Within r2SCAN+rVV10, P-3m1 La2O3(0001) on P-6m2 GaSe(0001) is found to have a separation work of 0.406 J m⁻², a shortest interfacial contact distance of 3.49 Å and an interface dipole potential step ΔV of 0.231 eV.
Within r2SCAN+rVV10, amorphous Ga-Zn-O (cation ratio Ga:Zn = 94:6) (remark: a learned potential made the glass) is found to have a mass density of 5.328 g cm⁻³, a tensile modulus of 121.807 GPa, a ⟨CN_cation⟩ of 4.638, a mean bond distance of 1.904 Å and a formation energy per atom (E_form) of -1.987 eV per atom.